Simulation summary

[DFT-PBEsol] NiAg8 (I4/mmm), (110) surface, 6.0 Å film: surface energy = 1.12 J/m²
[r2SCAN+rVV10] MoIn3Al8Sb12 (P1, #1), (001) surface plane (remark: perhaps lowered by a distortion): surface energy = 0.78 J/m²
[DFT-r2SCAN] RuGa2 (Fddd, #70), (101) surface plane: surface energy = 1.73 J/m²
[DFT (LDA)] L21 TaNi2Al, (110) surface plane, slab thickness = 12.6 Å (remark: doubtful: it includes the strain energy of another functional's geometry): surface energy = 2.38 J/m²
[r2SCAN+rVV10] KNaMg2H2F4 (Immm, #71), (100) surface plane, differently terminated: surface energy = 1.16 J/m²
[DFT-r2SCAN] CsSc3RuRhSn (I4/mmm, #139), (001) surface plane: surface energy = 0.06 J/m²
[DFT-r2SCAN] Sc3Zn4Al2 (C2/m), (001) surface, 14.5 Å film: surface energy = 1.24 J/m²
[DFT (LDA)] ScCuIn (P63/mmc), (11-20) surface, 6.7 Å film (remark: doubtful: it includes the strain energy of another functional's geometry): surface energy = 1.64 J/m²
[r2SCAN+rVV10] Cs2RbYBr6 (Fm-3m, #225), (211) surface plane (remark: perhaps lowered by a distortion): surface energy = 0.24 J/m²
[DFT-r2SCAN] La2Fe2S5 (Cmc21), (010) surface: surface energy = 0.50 J/m²
[DFT-r2SCAN] Pd13Si2 (P-1, #2), (1-21) surface plane: surface energy = 1.50 J/m²
[DFT-r2SCAN] Mn5BeB2 (I4/mcm, #140), (211) surface plane: surface energy = 2.56 J/m²
[DFT (LDA)] Mg4Zr5 (I4/mmm), (100) surface, 18.8 Å film (remark: doubtful: it includes the strain energy of another functional's geometry): surface energy = 1.66 J/m²
[HISS] Hf5C4N (C2/m), (100) surface, 9.4 Å film (remark: doubtful: it includes the strain energy of another functional's geometry): surface energy = 4.67 J/m²
[DFT-r2SCAN] Ca2SCl2 (P-3m1, #164), (0001) surface plane: surface energy = 0.02 J/m²
[DFT-r2SCAN] Cu6Ge (R-3m, #166), (10-17) surface plane: surface energy = 1.36 J/m²